Calculations on K2TiO3 (#63) with DFT-r2SCAN yield a conventional cell volume (Z = 4) of 379.9 Å³ and a volume per atom of 15.83 Å³.

Calculations on Hf4SnC2Se (#187) with MACE-MPA-0 (machine-learned potential) yield a conventional cell volume (8 atoms) of 134.1 Å³ and a volume per atom of 16.77 Å³.

With DFT-r2SCAN, we obtain for InTaSe2 (#187) a conventional cell volume of 95.48 Å³ and a number of formula units Z of 1.

Calculations on Ru3Co2Ni5 (#166) with MACE-MPA-0 (machine-learned potential) yield a conventional cell volume (hexagonal axes) of 364.7 Å³ and a number of atoms in the cell of 30.

Calculations on Ga2GeSe4 (#166) with r2SCAN+D4 yield a conventional cell volume (hexagonal axes) of 520.0 Å³ and a number of atoms in the cell of 21.

With SevenNet-0 (machine-learned potential), we obtain for TiTaW2 (#99) a conventional cell volume (4 atoms) of 65.82 Å³.

Calculations on P2Te (#11) with r2SCAN+D3(BJ) yield a conventional cell volume of 143.2 Å³ and a number of atoms in the cell of 6.

Calculations on ReVS3Se (#156) with rVV10 yield a conventional cell volume (Z = 1) of 108.9 Å³.